Task: estimate the r2SCAN meta-GGA result for hexagonal Hf3C2 (P6_3/mmc).
Answer: unit cell volume (Z = 2) 150.7 Å³